Calculated properties

[DFT (r2SCAN)] CaLi [Pm3̄m]: density = 1.21 g cm⁻³, energy above the lowest-energy combination of other phases = 20 meV per atom, atomization energy per atom = 1.83 eV per atom, electronic DOS g(EF) = 0.82 per eV per atom
[DFT (PBE)] ScMg5Pt6Sn3 [P3m1]: density = 9.58 g cm⁻³, atomization energy per atom = 4.41 eV per atom, electronic DOS g(EF) = 0.43 per eV per atom
[DFT (r2SCAN)] TiTc2Si [Fm-3m]: density = 8.22 g cm⁻³, atomization energy per atom = 6.06 eV per atom, electronic DOS g(EF) = 0.95 per eV per atom
[r2SCAN+D4] C₂NCl₅ [P2₁/m]: density = 1.95 g cm⁻³, energy above the lowest-energy combination of other phases = 94 meV per atom